First-principles data

Crystal; Symmetry; Method; States at the Fermi level [per eV per atom]
Pd4Au5; Immm; DFT-r2SCAN; 0.43
Ge₈RhSc₄; Pmm2; DFT-r2SCAN; 0.37
Hf2Nb2Ru; I4/mmm; DFT-r2SCAN; 0.97
AgPtRhSn; F4̄3m; DFT-r2SCAN; 0.64
Al₁₀CeMn₂; Cmcm; DFT-r2SCAN; 0.52
AuGa₃La; I4mm; DFT-r2SCAN; 0.26
Mn2As; P4/nmm; DFT-r2SCAN; 0.42
AlPd₁₄V; P4/mmm; DFT-r2SCAN; 1.08
Pd12PtCu3; P4/mmm; DFT-r2SCAN; 1.15
AuS₂Ta; P6₃/mmc; DFT-r2SCAN; 0.090
Rh2ZnSn4; R-3m; DFT-r2SCAN; 0.37
Ti₃Zn₅; Cmmm; DFT-r2SCAN; 0.55
Mn5Ga3; Cmmm; DFT-r2SCAN; 0.58
AgMg₆Zn₂; P3̄m1; DFT-r2SCAN; 0.28
Gd₃In₅; Cmcm; DFT-r2SCAN; 0.53
Zr2Ni6Zn; P-3m1; DFT-r2SCAN; 0.57
AuCNiY₂; P4/mmm; DFT-r2SCAN; 0.63
Sc3AlB4; Pmmm; DFT-r2SCAN; 0.26
Ag₃Zn₅; Cmmm; DFT-r2SCAN; 0.21
AgPd₄Te₈; F4̄3m; r²SCAN+rVV10; 0.54
Ca₆OPt₂; P2₁/c; DFT-r2SCAN; 0.32
SbTmZr; I4/mmm; DFT-r2SCAN; 0.93
BiSn₅Y₈; I4̄; DFT-r2SCAN; 0.65
CaRh2Ge; P63/mmc; DFT-r2SCAN; 0.53
GaIn₂La₃; P3̄m1; DFT-r2SCAN; 0.44
La₂Mg₃Ru₂; C2/m; DFT-r2SCAN; 0.49
CHfSeZr; P3̄m1; DFT-r2SCAN; 0.17
Mn₂V₃; P4/mmm; DFT-r2SCAN; 0.56
FeZr₃; Pnma; DFT-r2SCAN; 0.92
CeS₆Sb₂Tl₃; C2/m; r²SCAN+rVV10; 0.037
Ti3RuO8; Immm; DFT-r2SCAN; 0.049
Ca₄Mn₃O₁₀Ti; P1; r²SCAN+U; 0.045